Calculated properties

We ran r2SCAN+rVV10 on InSnF3 (space group P21/m) (remark: elastically unstable) and found that its 11 component of the elastic stiffness tensor in Voigt notation is 76.7 GPa, its 12 component of the elastic stiffness tensor in Voigt notation is 20.8 GPa, its 13 component of the elastic stiffness tensor in Voigt notation is 19.6 GPa, its 22 component of the elastic stiffness tensor in Voigt notation is 36.0 GPa, its 23 component of the elastic stiffness tensor in Voigt notation is 9.0 GPa and its 33 component of the elastic stiffness tensor in Voigt notation is 21.7 GPa.